tetragonal K2ZrBr5Cl (I4mm) was studied in DFT-r2SCAN (remark: doubtful), where its hole effective mass (harmonic mean over directions) equals 1.118 m_e.